Computed values

Sr6SnGe2 (Immm, no. 71) by DFT (r2SCAN) -> net μ_spin (SOC) 1.96 μB per formula unit
ZrRhIr (P63/mmc) by DFT (r2SCAN) -> interband imaginary permittivity ε″ at 0.5 eV 43, interband imaginary permittivity ε″ at 0.75 eV 28, interband imaginary permittivity ε″ at 1 eV 22, interband imaginary permittivity ε″ at 1.25 eV 18, interband imaginary permittivity ε″ at 1.5 eV 20, interband imaginary permittivity ε″ at 2 eV 24